We ran DFT (r2SCAN) on Ta6Ni16Ge3Si4 [I4/mmm] and found that its volume of the unit cell (58 atoms) is 706.4 Å³.
When In1 Ni5 Te1 [P4/mmm, tetragonal] is calculated with optB86b-vdW, the conventional cell volume is 98.97 Å³, the number of formula units Z is 1 and the volume per atom is 14.14 Å³.
We ran DFT (r2SCAN) on As1 Be2 Ca1 P1 [I4mm, tetragonal] and found that its cell volume is 165.7 Å³ and its number of formula units Z is 2.
When Cl6 Cr1 Na1 Ni1 [P-31c, trigonal] is calculated with DFT (PBE), the cell volume (18 atoms) is 373.3 Å³.
We ran DFT (r2SCAN) on hafnium monoboride [Cmcm, orthorhombic] and found that its unit-cell volume is 103.3 Å³, its number of formula units Z is 4 and its volume per atom is 12.91 Å³.
When As2 Bi3 Ga1 In4 [I-4m2, tetragonal] is calculated with DFT (PBEsol), the volume of the unit cell (Z = 2) is 658.7 Å³.
When zinc dioxide [Pa-3, cubic] is calculated with hybrid DFT (HSE06), the cell volume (Z = 4) is 116.5 Å³.
When GaScIn2N4 [Cm] is calculated with DFT (r2SCAN), the volume of the conventional unit cell is 184.7 Å³ and the number of formula units Z is 2.
When Hg1 Se4 Si1 Tl2 [I-42m, tetragonal] is calculated with DFT (r2SCAN), the cell volume is 443.4 Å³ and the number of atoms in the cell is 16.
We ran DFT (PBE) on Ga1 Ir2 Ti1 [Fm-3m, cubic] and found that its volume of the unit cell is 235.5 Å³ and its number of formula units Z is 4.
When MgZnTe2 [R-3m] is calculated with DFT (PBEsol), the unit cell volume (hexagonal axes) is 290.9 Å³ and the number of formula units Z is 3.
When Br1 Cl1 Sr1 [Pnma, orthorhombic] is calculated with r²SCAN+rVV10, the volume of the conventional unit cell (12 atoms) is 349.9 Å³.
We ran DFT (PBE) on Co6 Li1 P4 [P-6m2, hexagonal] and found that its conventional cell volume is 123.1 Å³ and its number of formula units Z is 1.
We ran DFT (r2SCAN) on In1 Li4 O2 [P-3m1, trigonal] and found that its unit cell volume (14 atoms) is 160.7 Å³.
When Al1 Ge1 Ta6 [Pm-3, cubic] is calculated with MACE-MPA-0 (machine-learned potential), the conventional cell volume is 135.8 Å³ and the number of atoms in the cell is 8.
When Na2 Np2 O7 Rb1 [P-1, triclinic] is calculated with r²SCAN+U, the cell volume is 365.3 Å³, the number of atoms in the cell is 24 and the volume per atom is 15.22 Å³.